Calculated properties

formula; space group; method; unit cell volume [Å³]; number of atoms in the cell
Zr3AlN; Cmcm; DFT (PBEsol); 341.9; 20